trigonal BaSi₂ (#164) by DFT-PBEsol → volume of the unit cell (Z = 1) 73.27 Å³
vanadium molybdenum germanide V₂MoGe₂ (#127) by rMS-RPBEl → cell volume (10 atoms) 143.4 Å³
Nb2Ni3Al (P63/mmc) by DFT-PBEsol → unit cell volume 157.3 Å³, number of formula units Z 2
AsClFe₂ (#99) by rev-vdW-DF2 → volume of the unit cell (4 atoms) 70.99 Å³